According to r²SCAN with HSE06 band edges, a Sb interstitial in kyawthuite (BiSbO4) (at the allowed chemical potentials that minimize its formation energy) (remark: further charges may be stable) has a formation energy with Fermi level in mid gap of 2.00 eV.
According to r²SCAN with HSE06 band edges, a Ga antisite on the Al site in ordered Ga0.5Al1.5O3 [R-3] (Wyckoff 6c, x = 0, y = 0, z = 0.43, in the chemical potential limit that most favors the defect) has a formation energy with Fermi level in mid gap of 0.14 eV.
According to r²SCAN with HSE06 band edges, an Al dopant on a Zr site in CuInZrSe3 [Cmcm] (at the allowed chemical potentials that minimize its formation energy) has a formation energy with Fermi level in mid gap of 0.86 eV.
According to r²SCAN with HSE06 band edges, F on O's site in La2Ti2O7 [P21] (site 2a at 0.4 0.76 0.06, in the growth that favours it most) (remark: further charges may be stable) has a formation energy with Fermi level in mid gap of -1.40 eV.